{"compound": "Co₃Ni₇", "space_group": "C2/m, No. 12", "system": "(112̄)-oriented surface", "method": "r2SCAN", "remark": "on (11−2), next to Co", "barrier to splitting adsorbed H2 in r2SCAN [eV]": 0.09, "transition-state energy for splitting H2 in r2SCAN [eV]": -0.21}
{"compound": "Hf₀.₇₁Y₀.₁₉Si₀.₁O₁.₉₁ glass", "method": "r2SCAN+rVV10", "remark": "a learned potential made the glass", "density [g/cm³]": 8.05}
{"compound": "InAl₄As₃Sb₂", "space_group": "Cm, No. 8", "method": "PBEsol", "bulk modulus [GPa]": 61}
{"compound": "Nb₂NiSe₄S₂", "space_group": "C2/m, No. 12", "method": "r2SCAN+rVV10", "plasma frequency [eV]": 2.21, "rms Fermi velocity [×10⁵ m/s]": 4.85, "resistivity times mean free path [×10⁻¹⁶ Ω m²]": 51.5, "lowest plasma frequency [eV]": 0.35, "highest plasma frequency [eV]": 3.63, "resistivity times mean free path along best axis [×10⁻¹⁶ Ω m²]": 19.9}
{"compound": "Zn₂Sn₂As₃P", "space_group": "P1, No. 1", "method": "r2SCAN+rVV10", "density [g/cm³]": 5.33, "energy above competing phases [meV/atom]": 1, "cohesive energy [eV/atom]": 3.13}
{"compound": "amorphous Al80Si14Zr6 oxide", "method": "r2SCAN+rVV10", "remark": "a learned potential made the glass; this method failed its lab check; its conductivities tend to be low", "Allen-Feldman thermal conductivity (100 K) [W/(m K)]": 0.510, "Allen-Feldman thermal conductivity (150 K) [W/(m K)]": 0.806, "Allen-Feldman thermal conductivity (200 K) [W/(m K)]": 1.04, "Allen-Feldman thermal conductivity (250 K) [W/(m K)]": 1.21, "Allen-Feldman thermal conductivity (400 K) [W/(m K)]": 1.49, "Allen-Feldman thermal conductivity (500 K) [W/(m K)]": 1.59}
{"compound": "CaScIrO₆", "space_group": "P3̄1c, No. 163", "system": "(101̄0)-oriented surface, top layer Sc (out of ScIrO₂), then 2 O, IrO₂ (out of ScIrO₂) and 2 O", "method": "r2SCAN", "outer atoms move out from slab middle (Sc) [Å]": -0.28}
{"compound": "Al₂SeO₆", "space_group": "P3̄1m, No. 162", "system": "temperature: 300, mass of: Al, mass: 13.5", "method": "Boltzmann equation in r2SCAN, with Al's mass set to 13.5", "mean lattice thermal conductivity at 300 K by the Boltzmann equation in r2SCAN, with one element's mass changed [W/(m K)]": 38.11, "lattice thermal conductivity in its best direction at 300 K by the Boltzmann equation in r2SCAN, with one element's mass changed [W/(m K)]": 48.46, "lattice thermal conductivity in its worst direction at 300 K by the Boltzmann equation in r2SCAN, with one element's mass changed [W/(m K)]": 32.93, "ratio of the best direction's lattice thermal conductivity to the worst's at 300 K by the Boltzmann equation in r2SCAN, with one element's mass changed": 1.47, "mean lattice thermal conductivity with one isotope of each element at 300 K by the Boltzmann equation in r2SCAN, with one element's mass changed [W/(m K)]": 39.33, "mean width of the phonons, as a share of their frequency, at 300 K by the Boltzmann equation in r2SCAN, with one element's mass changed [%]": 0.57}
{"compound": "Ba2ZrGeO6", "space_group": "Fm-3m", "system": "neutral Ge vacancy, 40-atom cell, from the pure elements", "method": "PET-OMat-S (machine-learned potential)", "formation energy [eV]": 10.33}
{"compound": "Y₂Pd₃AlSi₄", "space_group": "P4̄m2, No. 115", "method": "r2SCAN", "interband ε2 (0.5 eV)": 49, "interband ε2 (0.75 eV)": 30, "interband ε2 (1 eV)": 26, "interband ε2 (1.25 eV)": 21, "interband ε2 (1.5 eV)": 15, "interband ε2 (2 eV)": 17}
{"compound": "Li2SrTa2O7", "space_group": "I4/mmm", "method": "r2SCAN", "shear modulus [GPa]": 86.3, "Young's modulus [GPa]": 209, "Poisson ratio": 0.21, "density [g/cm³]": 6.75, "hydrostatic bulk modulus [GPa]": 96.3, "universal anisotropy index": 1.5}
{"compound": "kappa-phase Hf₉Mo₄Fe", "method": "r2SCAN", "states at the Fermi level per eV per atom of its element (Hf 5d)": 0.77, "states at the Fermi level per eV per atom of its element (Mo 4d)": 0.85, "states at the Fermi level per eV per atom of its element (Fe 3d)": 1.12}
{"compound": "Hg₅STe₄", "space_group": "Imm2, No. 44", "method": "HSE06", "theoretical band gap [eV]": 0.00}
{"compound": "beta-strontium orthosilicate", "system": "O vacancy defect, 4e site (0.15, 0.68, 0.64)", "method": "HSE06", "remark": "further charges may be stable", "transition level above valence band (+2/0) [eV]": 3.54, "transition level below conduction band (+2/0) [eV]": 2.80}
{"compound": "Pd₃Cu₃Au₂", "space_group": "Pmmm, No. 47", "method": "r2SCAN", "mean Bader charge (Pd) [e]": -0.11, "mean Bader charge (Cu) [e]": 0.34, "mean Bader charge (Au) [e]": -0.34}
{"compound": "Sc₂CuSi₂", "space_group": "C2/m, No. 12", "method": "r2SCAN", "shear modulus [GPa]": 75, "Young's modulus [GPa]": 184}